Task: estimate the r2SCAN+rVV10 result for monoclinic RbKSiSe<sub>3</sub> (C2/m).
Answer: distance to the next valence band 0.03 eV

Task: estimate the HSE06 result for orthorhombic Hf<sub>2</sub>ZrAl<sub>3</sub> (Cmmm) (on the lattice of Hf2ZrIn3).
Answer: lowest optical phonon at the zone centre (negative if imaginary) 108.4 cm⁻¹

Q: What does r2SCAN give for NdRhIn5 (P4/mmm)?
A: The elastic constant (C11) is 141 GPa, the elastic constant (C12) is 39.3 GPa, the elastic constant (C13) is 48.0 GPa, the elastic constant (C33) is 137 GPa, the elastic constant (C44) is 39.0 GPa and the elastic constant (C66) is 38.6 GPa.

Task: estimate the r2SCAN result for Sc2Hf2Sn2C (I4/mmm).
Answer: electrons per atom (filled shells, Sc 3d) 1.7, band centre from the Fermi level (filled shells, Sc 3d) -2.03 eV, electrons per atom (filled shells, Hf 5d) 3.0, band centre from the Fermi level (filled shells, Hf 5d) -2.96 eV, electrons per atom (filled shells, Sn 5s) 1.4 and band centre from the Fermi level (filled shells, Sn 5s) -7.88 eV